With r2SCAN+U, we obtain for CuInF5 in C2/c a ⟨q_Bader⟩(Cu) of 1.48 e, a ⟨q_Bader⟩(In) of 2.24 e and a ⟨q_Bader⟩(F) of -0.75 e. With r²SCAN, we obtain for Ca2RhGa2 in C2/m a ⟨q_Bader⟩(Ca) of 1.34 e, a ⟨q_Bader⟩(Rh) of -1.27 e and a ⟨q_Bader⟩(Ga) of -0.70 e.